{"formula": "Fm-3m Xe(111) on P-3m1 SrMg2As2(0001)", "xc": "r²SCAN+rVV10 with HSE06 band edges", "VBM of Xe relative to SrMg2As2 [eV]": -4.63, "CBM of Xe relative to SrMg2As2 [eV]": 0.482}